First-principles data

TaMoCo5Pt [Amm2], Hf substituting for Ta, 1 in 4
functional: GGA-PBEsol
density of states within about 0.4 eV of the Fermi level: 0.899 states/eV per atom
spin polarisation near the Fermi level: -8.83 %
net spin moment of the cell: 7.541 μB
largest spin moment on one atom: 0.533 μB

w-AlN, interstitial Ti, under the most favorable growth conditions for the defect
functional: r2SCAN with HSE06 band edges
formation energy with Fermi level at valence band top (charge +4): -2.21 eV
formation energy with Fermi level at valence band top (charge +1): 5.14 eV
formation energy with Fermi level at valence band top (charge 0): 9.87 eV
formation energy with Fermi level at valence band top (charge -1): 15.60 eV

FePd6Sb [P4/mmm, no. 123]
functional: r2SCAN meta-GGA
plasma frequency: 2.47 eV
rms Fermi velocity: 3.23 ×10⁵ m/s
resistivity times mean free path: 28.8 ×10⁻¹⁶ Ω m²
lowest plasma frequency: 2.21 eV
highest plasma frequency: 2.59 eV
resistivity times mean free path along best axis: 25.5 ×10⁻¹⁶ Ω m²

Ta2RhPd [I4/mmm]
functional: r2SCAN meta-GGA
permittivity at 633 nm (ε1): -7.8
permittivity at 633 nm (ε2): 29